Computed values

## TiTa2Fe8Al (space group P3m1)
DFT-r2SCAN results
formation energy: -0.13 eV/atom

## CaIrZn3 (space group P4/nmm, No. 129), dilute solid solution of iron
DFT-r2SCAN results
remark: it replaces Zn; with a chemical potential of -0.19 eV for the replaced atom
heat of solution from its element: 0.92 eV

## R-3m PtCoO2(01-12) on Fm-3m BaSe(100)
r²SCAN+rVV10 results
shortest distance across: 2.61 Å
interface dipole: 1.62 eV

## Sr3Si2B6O16 (space group P-1, No. 2), neutral strontium vacancy, site 1a at 0 0 0, Sr-rich
DFT-r2SCAN results
unrelaxed formation energy: 11.80 eV
change of net moment: 2 μB

## CrO2 (space group Fm-3m), on the lattice of WO2
DFT-r2SCAN results
largest spin moment on one atom: 2.293 μB

## BaCaPd4Sn2 (space group P-6m2)
DFT-r2SCAN results
plasma frequency: 5.07 eV
rms Fermi velocity: 6.52 ×10⁵ m/s
resistivity times mean free path: 13.6 ×10⁻¹⁶ Ω m²
lowest plasma frequency: 1.76 eV
highest plasma frequency: 6.08 eV
resistivity times mean free path along best axis: 9.74 ×10⁻¹⁶ Ω m²

## YHfGe2N5 (space group P21/m)
DFT-r2SCAN results
calculated band gap: 0.93 eV

## La2Ni2Zn (space group Cmmm, No. 65)
DFT-r2SCAN results
field gradient Vzz (La): 7.78 ×10²¹ V/m²
field gradient's asymmetry (La): 0.70
quadrupole coupling size (La): 38.8 MHz
highest NQR line (La): 7.88 MHz
field gradient Vzz (Ni): 5.93 ×10²¹ V/m²
field gradient's asymmetry (Ni): 0.49

## NbRhCo2 (space group P4/mmm)
rSCAN results
formation energy: -0.18 eV/atom

## Ca2Zn(BO3)2 (space group C2/m)
DFT-r2SCAN results
electron mass (at 6° from c): 0.37 m_e
electron mass (along b): 0.53 m_e
electron mass (at 6° from the normal to the bc plane): 0.66 m_e

## La2ScAgO (space group P4/mmm, No. 123)
DFT-r2SCAN results
interband ε2 (0.5 eV): 27
interband ε2 (0.75 eV): 25
interband ε2 (1 eV): 28
interband ε2 (1.25 eV): 22
interband ε2 (1.5 eV): 19
interband ε2 (2 eV): 20

## rock salt ZnO, +5.4% shear strain between [110] and [001]
DFT-PBEsol results
lowest optical phonon at the zone centre (negative if imaginary): 228.5 cm⁻¹